Calculated properties

Q: What does PET-MAD-S 1.6 (machine-learned potential) give for TaAg3 (space group P4/nmm)?
A: The formation energy is 0.08 eV/atom.

Task: estimate the DFT-r2SCAN result for Ca1 Ni4 Si2 (space group I4/mcm, tetragonal).
Answer: permittivity at 633 nm (ε1) -5.8 and permittivity at 633 nm (ε2) 11

Task: estimate the vdW-DF result for CdAg3 (space group P63/mmc) (+1.5% biaxial strain in the (0001) plane, other dimensions held).
Answer: density of states within about 0.2 eV of the Fermi level 0.262 states/eV per atom

Task: estimate the DFT-r2SCAN result for Ir4 Sr3 Zn4 (space group I-43m, cubic).
Answer: absorption of a small sphere in water (400 to 700 nm) 25 μm²/μm³ and absorption of a small sphere in water (700 to 1350 nm) 3.3 μm²/μm³

Task: estimate the DFT (LDA) result for Al3 Mo1 Rh2 (space group P4/mmm, tetragonal) (remark: doubtful: it includes the strain energy of another functional's geometry).
Answer: formation energy -0.72 eV/atom

Q: What does r2SCAN+rVV10 give for Bi2 Ca1 Y2 (space group P4/mbm, tetragonal)?
A: The formation energy is -0.92 eV/atom.

Task: estimate the DFT-r2SCAN result for the Nb3 Ni1 S6(0001) surface (space group P6322, hexagonal) (a half layer of Ni termination above 3 S).
Answer: work function 4.95 eV

Task: estimate the r2SCAN+rVV10, with PBEsol+U's ε∞ result for Li1 S2 V1 (space group P63/mmc, hexagonal).
Answer: highest vibration at Γ, with the longitudinal shift 463 cm⁻¹

Task: estimate the DFT-r2SCAN result for the C1 Fe1 Mg1 Y2(1 0 0) surface (space group P4/mmm, tetragonal) (YMg termination above YFeC).
Answer: work function 3.77 eV

Task: estimate the DFT-r2SCAN result for Ga2 Ni9 Ru1 (space group P4/mmm, tetragonal).
Answer: elastic constant (C11) 284 GPa, elastic constant (C12) 165 GPa, elastic constant (C13) 168 GPa, elastic constant (C33) 272 GPa, elastic constant (C44) 129 GPa and elastic constant (C66) 129 GPa

Task: estimate the DFT-PBEsol result for TaPO5 (space group P4/nmm) (at 20 GPa).
Answer: lowest optical phonon at the zone centre (negative if imaginary) -162.4 cm⁻¹, mean electronic relative permittivity 4.190, long-wavelength refractive index (mean over directions) 2.047 and birefringence (extraordinary less ordinary index) 0.108

In the lab, SrO (Fm-3m) shows a C44 of 56 GPa (NaCl type, single crystal, 298 K, adiabatic).
Q: What does MS2 give for B1 SrO?
A: The elastic constant C33 is 186 GPa, the elastic constant C44 is 55.8 GPa and the elastic constant C66 is 55.8 GPa.